Calculations on substitutional Cu on the Ta site in a-O₇₁.₄₃Ta₂₈.₅₇ (⟨…⟩ over sites) with HSE06 (remark: this method missed its lab check; a learned potential made the glass) yield an energy separation from the vertical -1 → 0 level up to the conduction band edge of 4.58 eV, a -1 → -2 charge transition level above the valence band top, atoms fixed in the relaxed structure of charge state -1 of 4.90 eV, an energy separation from the vertical -1 → -2 level up to the conduction band edge of -0.01 eV, a -2 → -3 charge transition level above the valence band top, atoms fixed in the relaxed structure of charge state -2 of 2.98 eV and an energy separation from the vertical -2 → -3 level up to the conduction band edge of 1.90 eV.